Computed values

At the r²SCAN level, Al4SiC4 in Pnma, no. 62 shows a unit cell volume (36 atoms) of 402.1 Å³.
According to r2SCANh, SrErAl3SiO3N4 in P63mc, no. 186 has a unit cell volume (26 atoms) of 315.9 Å³.
According to rSCAN, scheelite-type KTcO4 has a unit cell volume of 398.0 Å³ and a number of formula units Z of 4.
According to r2SCAN+U, Cr2(PO4)Br in P21/c has a unit cell volume (Z = 4) of 464.0 Å³.
At the EAM (force field) level, CrB-type CuZr (remark: doubtful: it relaxed to a cell whose proportions differ from the given one's by over 8%) shows a unit cell volume of 145.5 Å³, a number of formula units Z of 4 and a volume per atom of 18.18 Å³.
According to r²SCAN, BaZn2Si in R3m, no. 160 has a unit cell volume (hexagonal axes) of 286.4 Å³ and a number of formula units Z of 3.
According to r²SCAN, In3P2Sb in Cm, no. 8 has a unit cell volume of 688.9 Å³, a number of atoms in the cell of 24 and a volume per atom of 28.70 Å³.
According to HSE06, Cs2Pt3Se4 in Fmmm, no. 69 has a unit cell volume of 1103 Å³ and a number of formula units Z of 4.
At the Stillinger-Weber (force field) level, Cd2Hg4S3Se3 in Cm, no. 8 shows a unit cell volume (Z = 2) of 635.1 Å³.
According to SG4, In2Ga3AlP6 in P-4m2, no. 115 has a unit cell volume (Z = 1) of 260.2 Å³.
According to r²SCAN, NaP in P212121 has a unit cell volume (Z = 8) of 340.3 Å³.
According to PET-OMat-S (machine-learned potential), Mg2CdS3 in Cmc21 has a unit cell volume (Z = 4) of 577.5 Å³ and a volume per atom of 24.06 Å³.
According to PET-MAD-S 1.6 (machine-learned potential), Li2NbF6 in P-31m, no. 162 has a unit cell volume of 95.79 Å³ and a number of atoms in the cell of 9.
At the PET-MAD-S 1.6+D3(BJ) (machine-learned potential) level, In2Ga2AsSb3 in Cm, no. 8 shows a unit cell volume of 475.4 Å³ and a number of atoms in the cell of 16.
According to PET-OMat-S (machine-learned potential), RuMo5N6 in P-3m1 has a unit cell volume (12 atoms) of 120.1 Å³.
At the B3LYP level, Cu3TaSe4 in P-43m, no. 215 shows a unit cell volume of 204.2 Å³ and a number of atoms in the cell of 8.